Simulation summary

1. Pb solute in Ag under −0.5 GPa at T = 415 °C: PBEsol energies in the five-frequency model (remark: positive pressure is hydrostatic tension) solute tracer diffusion activation energy 1.59 eV